First-principles data

With DFT-HSE06, we obtain for Eu2Ti2O7 (Fd-3m) a computed least direct gap of 3.14 eV.